First-principles data

r²SCAN gives tetragonal Mn(BH<sub>4</sub>)<sub>2</sub> (manganese(II) borohydride) (P-4n2) an in-plane (ab) electron effective mass of 3.4 m_e and an electron effective mass along c of 2.8 m_e. r2SCAN with HSE06 band edges predicts that molybdenum incorporated on the arsenic sublattice in α-aluminum orthoarsenate has an E(+1/0) - E<sub>VBM</sub> of 4.33 eV and an E<sub>CBM</sub> - E(+1/0) of 1.95 eV.